Simulation summary

[DFT (r2SCAN)] Sr2SF2 (space group P-3m1): bulk modulus B0 = 62 GPa